AgCuTi$_4$ (P4/mmm); r2SCAN; electrons per atom (filled shells, Ti 3d) 2.9; band centre from the Fermi level (filled shells, Ti 3d) -1.39 eV; electrons per atom (filled shells, Cu 3d) 9.7; band centre from the Fermi level (filled shells, Cu 3d) -3.55 eV; electrons per atom (filled shells, Ag 4d) 9.7; band centre from the Fermi level (filled shells, Ag 4d) -5.39 eV
ZnAuNiSr (R3m), lattice parameters set to SrNiCuZn values; HSE06; density of states within about 0.2 eV of the Fermi level 0.324 states/eV per atom; mean Fermi velocity 7.145 10⁵ m/s
MgN$_3$O$_9$ (Cc); HSE06; calculated band gap 0.26 eV
BeHgS$_2$ (I$\bar{4}$2d), Cl$_{\mathrm{S}}$, under the most favorable growth conditions for the defect; r²SCAN with HSE06 band edges (remark: further charges may be stable); formation energy with Fermi level at valence band top (charge +1) -0.82 eV; formation energy with Fermi level at valence band top (charge -1) 3.77 eV
Hf$_2$ON$_2$ (P2$_1$/m); r2SCAN; distance to the next valence band 0.21 eV
Ca2Pd3In (R-3m); r2SCAN; plasma frequency 4.38 eV; rms Fermi velocity 5.83 ×10⁵ m/s; resistivity times mean free path 15.8 ×10⁻¹⁶ Ω m²; lowest plasma frequency 3.88 eV; highest plasma frequency 5.25 eV; resistivity times mean free path along best axis 11.6 ×10⁻¹⁶ Ω m²
ordered TiIn$_{0.5}$Al$_{0.5}$ (P4/mmm), (110) surface plane, film 8.1 angstroms in thickness; MACE-MPA-0 (machine-learned potential); surface energy 1.39 J/m²
Ho$_2$CN$_2$O$_2$ (P$\bar{3}$m1); PBEsol; volume 13.5 Å³ per atom